DFT results

Q: What does r2SCAN meta-GGA give for SrMg3SnN4 (I41/a, No. 88)?
A: The per-atom electron population of the occupied Sn(5s) states is 1.0, the tin 5s band centre (filled states only, valence band top at zero) is -8.21 eV, the per-atom electron population of the occupied Sn(5p) states is 1.3, the tin 5p band centre (filled states only, valence band top at zero) is -2.97 eV, the per-atom electron population of the occupied N(2p) states is 4.8 and the nitrogen 2p band centre (filled states only, valence band top at zero) is -1.54 eV.

Task: estimate the r2SCAN meta-GGA result for Zr3FeZn2 (Cmmm, No. 65).
Answer: per-atom electron population of the occupied Zr(4d) states 3.4, Zr 4d-band center vs. EF (occupied states) -1.86 eV, per-atom electron population of the occupied Fe(3d) states 6.9, Fe 3d-band center vs. EF (occupied states) -1.82 eV, per-atom electron population of the occupied Zn(3d) states 9.9 and Zn 3d-band center vs. EF (occupied states) -7.26 eV

Q: What does r2SCAN meta-GGA give for Ni2RhGa (P4/mmm, No. 123)?
A: The per-atom electron population of the occupied Ga(4p) states is 2.3 and the Ga 4p-band center vs. EF (occupied states) is -4.17 eV.

Task: estimate the r2SCAN meta-GGA result for AcTh2GeN5 (I4/mcm).
Answer: per-atom electron population of the occupied N(2p) states 4.0 and nitrogen 2p band centre (filled states only, valence band top at zero) -2.15 eV

Task: estimate the r2SCAN+rVV10 result for C13H8BrClFNO (P-1, No. 2).
Answer: per-atom electron population of the occupied F(2p) states 5.2 and fluorine 2p band centre (filled states only, valence band top at zero) -6.05 eV

Task: estimate the r2SCAN meta-GGA result for orthorhombic perovskite CaZrS3.
Answer: per-atom electron population of the occupied Zr(4d) states 2.6, per-atom electron population of the occupied S(3p) states 4.9 and sulfur 3p band centre (filled states only, valence band top at zero) -2.05 eV

Task: estimate the r2SCAN+rVV10 result for Ga2SnI8 (C2/m, No. 12).
Answer: per-atom electron population of the occupied I(5p) states 5.2 and iodine 5p band centre (filled states only, valence band top at zero) -1.86 eV

Task: estimate the r2SCAN+U+rVV10 result for KSrMnCl6 (C2/c, No. 15).
Answer: per-atom electron population of the occupied K(3p) states 6.0, potassium 3p band centre (filled states only, valence band top at zero) -11.68 eV, per-atom electron population of the occupied Mn(3d) states 5.0, manganese 3d band centre (filled states only, valence band top at zero) -3.78 eV, per-atom electron population of the occupied Cl(3p) states 5.6 and chlorine 3p band centre (filled states only, valence band top at zero) -1.86 eV